formula & space group & method & result \\
\hline
GaIn$_{2}$P$_{3}$ & P3m1 & r2SCAN meta-GGA & unit cell volume 143.5 Å³; number of atoms in the cell 6; volume per atom 23.91 Å³ \\
MgGeO$_{2}$ & Cmc2$_{1}$ & DFT (PBE) & unit cell volume (Z = 4) 198.1 Å³; volume per atom 12.38 Å³ \\
ZrLu$_{3}$O & Pm$\bar{3}$m & r2SCAN+rVV10 & unit cell volume (Z = 1) 105.2 Å³; volume per atom 21.04 Å³ \\
ordered Sn$_{0.25}$Ge$_{0.75}$Te & Pm$\bar{3}$m & PET-MAD-S 1.6 (machine-learned potential) & unit cell volume (8 atoms) 225.1 Å³; volume per atom 28.14 Å³ \\
Ti4MoN5 & I4/mmm & DFT (PBEsol) & unit cell volume (Z = 2) 188.4 Å³; volume per atom 9.421 Å³ \\
ordered AlAs$_{0.25}$Sb$_{0.75}$ & I$\bar{4}$2m & PET-OMat-S (machine-learned potential) & unit cell volume 454.7 Å³; number of atoms in the cell 16; volume per atom 28.42 Å³ \\
potassium azide (KN$_{3}$) & Pnnm & r2SCAN+rVV10 & unit cell volume (Z = 2) 151.8 Å³; volume per atom 18.98 Å³ \\
Bi2InSbTe3Se3 & Cm & PET-OMat-S+D3(BJ) (machine-learned potential) & unit cell volume (20 atoms) 593.5 Å³ \\
FeCaAs$_{2}$O$_{6}$ & R3 & DFT (PBEsol) & unit cell volume (hexagonal axes) 390.9 Å³; number of atoms in the cell 30 \\
orthorhombic magnesium silicon nitride & Pna2$_{1}$ & MACE-MPA-0 (machine-learned potential) & unit cell volume 173.8 Å³; number of atoms in the cell 16; volume per atom 10.86 Å³ \\
Ru$_{2}$AlTi & C2/m & HSE06 hybrid DFT & unit cell volume 109.1 Å³; number of formula units Z 2 \\
BiAuBa$_{2}$ & I4/mmm & r2SCAN+rVV10 & unit cell volume 1428 Å³; number of atoms in the cell 40; volume per atom 35.69 Å³ \\